{"formula": "ScAuGe", "sg": "P63mc", "case": "electrons", "xc": "r2SCAN + spin-orbit coupling", "remark": "The undoped crystal's own electrons and holes change the coefficient by 10 μV/K or more up to 10²¹ per cm³ at 300 K, up to 10²¹ at 600 K and up to 10²¹ at 900 K, and the second set's often at heavier doping and lower temperature too. Those values, of which some even have their sign reversed, hang on the overlap, and on giving electrons and holes the same relaxation time. r2SCAN can close a real gap. HSE06 gives these bands no gap", "S (900 K, doping 1e+18 cm⁻³) [μV/K]": 13, "S (900 K, doping 1e+19 cm⁻³) [μV/K]": 12, "S (900 K, doping 1e+20 cm⁻³) [μV/K]": 7, "S (900 K, doping 1e+21 cm⁻³) [μV/K]": -34}
{"formula": "trigonal S1 Sr3 Te2", "sg": "No. 164", "case": "n-type conduction", "xc": "r2SCAN + spin-orbit coupling", "S (900 K, doping 1e+18 cm⁻³) [μV/K]": -632, "S (900 K, doping 1e+19 cm⁻³) [μV/K]": -434, "S (900 K, doping 1e+20 cm⁻³) [μV/K]": -241, "S (900 K, doping 1e+21 cm⁻³) [μV/K]": -81}
{"formula": "monoclinic C10H10LiNO3", "sg": "No. 5", "case": "n-type conduction", "xc": "r2SCAN + spin-orbit coupling", "S (900 K, doping 1e+18 cm⁻³) [μV/K]": -769, "S (900 K, doping 1e+19 cm⁻³) [μV/K]": -570, "S (900 K, doping 1e+20 cm⁻³) [μV/K]": -371, "S (900 K, doping 1e+21 cm⁻³) [μV/K]": -164}
{"formula": "Zn2SnO4", "sg": "Cmmm", "case": "electrons", "xc": "HSE06 + spin-orbit coupling", "S (900 K, doping 1e+18 cm⁻³) [μV/K]": -454, "S (900 K, doping 1e+19 cm⁻³) [μV/K]": -260, "S (900 K, doping 1e+20 cm⁻³) [μV/K]": -99}
{"formula": "monoclinic S3 Sb1 Sc1", "sg": "No. 11", "case": "p-type transport", "xc": "r2SCAN + spin-orbit coupling", "remark": "The undoped crystal's own electrons and holes change the coefficient by 10 μV/K or more up to 10¹⁸ per cm³ at 900 K, and the second set's often at heavier doping and lower temperature too. Those values hang on the gap, and on giving electrons and holes the same relaxation time. r2SCAN usually makes a gap too narrow. HSE06 gives these bands a gap of 1.31 eV", "S (900 K, doping 1e+18 cm⁻³) [μV/K]": 466, "S (900 K, doping 1e+19 cm⁻³) [μV/K]": 388, "S (900 K, doping 1e+20 cm⁻³) [μV/K]": 200, "S (900 K, doping 1e+21 cm⁻³) [μV/K]": 56}
{"formula": "monoclinic Al2 In1 P3", "sg": "No. 9", "case": "n-type conduction", "xc": "r2SCAN + spin-orbit coupling", "S (900 K, doping 1e+18 cm⁻³) [μV/K]": -623, "S (900 K, doping 1e+19 cm⁻³) [μV/K]": -426, "S (900 K, doping 1e+20 cm⁻³) [μV/K]": -237, "S (900 K, doping 1e+21 cm⁻³) [μV/K]": -90}
{"formula": "rhombohedral Ag1 F1 O2 Sr2", "sg": "No. 166", "case": "n-type conduction", "xc": "r2SCAN + spin-orbit coupling", "S (900 K, doping 1e+18 cm⁻³) [μV/K]": -620, "S (900 K, doping 1e+19 cm⁻³) [μV/K]": -423, "S (900 K, doping 1e+20 cm⁻³) [μV/K]": -233, "S (900 K, doping 1e+21 cm⁻³) [μV/K]": -94}
{"formula": "tetragonal Ag2 Bi1 La1 O2 Se2", "sg": "No. 99", "case": "p-type transport", "xc": "HSE06 + spin-orbit coupling", "S (900 K, doping 1e+18 cm⁻³) [μV/K]": 237, "S (900 K, doping 1e+19 cm⁻³) [μV/K]": 559, "S (900 K, doping 1e+20 cm⁻³) [μV/K]": 372, "S (900 K, doping 1e+21 cm⁻³) [μV/K]": 177}